- Cu11O5 [P-1]: DFT-r2SCAN unit cell volume (32 atoms) 365.4 Å³
- VSnO4 [I41md]: PET-OMat-S (machine-learned potential) unit cell volume 274.5 Å³, number of formula units Z 4
- InGaSe3 [Cc]: DFT-PBEsol cell volume V 532.4 Å³, number of atoms in the cell 20
- Ni3AuSn2Bi [P1]: DFT-HSE06 cell volume (7 atoms) 124.6 Å³
- CdBi2 [Pnnm]: DFT-r2SCAN cell volume V (6 atoms) 187.0 Å³
- BaBeP [P-6m2]: DFT-PBEsol volume of the conventional unit cell 62.01 Å³, number of formula units Z 1
- ZrW2O8 [P-3m1]: MACE-MPA-0+D3(BJ) (machine-learned potential) volume of the conventional unit cell (11 atoms) 194.4 Å³, volume per atom 17.67 Å³
- In2PAs [P3m1]: DFT-PBEsol volume of the conventional unit cell 106.4 Å³, number of formula units Z 1
- HfAl [P-6m2]: MACE-MPA-0 (machine-learned potential) unit-cell volume 38.86 Å³, number of atoms in the cell 2, volume per atom 19.43 Å³
- RuRhAu2 [F222]: WC unit-cell volume 245.4 Å³, number of atoms in the cell 16
- BaN3Cl [P2_1/m]: LAK conventional cell volume (10 atoms) 196.8 Å³, volume per atom 19.68 Å³
- B1 PbTe: DFT-r2SCAN unit cell volume (Z = 4) 277.7 Å³